Task: estimate the r2SCAN result for La10Ga3Ge3 (lanthanum gallium germanide) (P-62m).
Answer: number of electrons in occupied 4p states per Ga atom 2.2, centre of gravity of the occupied Ga 4p states with respect to the Fermi energy -1.01 eV, number of electrons in occupied 4s states per Ge atom 1.4, centre of gravity of the occupied Ge 4s states with respect to the Fermi energy -7.84 eV, number of electrons in occupied 4p states per Ge atom 3.0 and centre of gravity of the occupied Ge 4p states with respect to the Fermi energy -1.69 eV